First-principles data

compound, symmetry, case, method, result
GaVO4, "C2/m, monoclinic", "neutral vanadium vacancy (Vac(V)), V-rich", r2SCAN, unrelaxed formation energy 16.99 eV; change of net moment 1 μB
Cs2SnSe2S, C2/m, "neutral Se vacancy, site 4i at 0.39 0 0.59, Se-rich", r2SCAN+rVV10, unrelaxed formation energy 1.65 eV; change of net moment 0.0 μB
YAlC, Cmcm, "neutral Y vacancy, Y-rich", r2SCAN+rVV10, unrelaxed formation energy 5.74 eV
ThGe2, "Cmcm, orthorhombic", "neutral thorium vacancy (VTh), Th-rich", r2SCAN, unrelaxed formation energy 4.65 eV
ThCr2Si2-type BaRu2As2, -, "neutral arsenic vacancy (VAs), As-rich", r2SCAN, unrelaxed formation energy 4.98 eV; change of net moment 0.0 μB
YPtP, "P-6m2, hexagonal", "neutral platinum vacancy (VPt), Pt-rich", r2SCAN, unrelaxed formation energy 2.01 eV; change of net moment 0.0 μB
C8H12O4, "P-1, triclinic", "neutral carbon vacancy (VC), site 2i at 0.09 0.23 0.46, C-rich", r2SCAN+rVV10, unrelaxed formation energy 6.99 eV; change of net moment 0.0 μB
RuIn3, P42/mnm, "neutral Ru vacancy, Ru-rich", r2SCAN, unrelaxed formation energy 2.37 eV; change of net moment 0.0 μB